DFT results

Formula  Method  Work of separation [J/m²]  Shortest distance across [Å]  Interface dipole [eV]
orthorhombic SrHfO3 (010)/cubic BaSnO3 (100) interface  r²SCAN+rVV10  3.12  2.02  -1.46
cubic GaAs (110)/orthorhombic FeP2 (010) interface, lattice match 2  r²SCAN+rVV10  1.08  2.28  -0.689
Fm-3m Cs2TeBr6(100) on F-43m GaAs(100), fit 3  r²SCAN+rVV10  0.250  2.64  -1.40
trigonal SrZn2P2 (10-11)/tetragonal BaTiO3 (100) interface  r²SCAN+rVV10  1.28  2.29  -0.368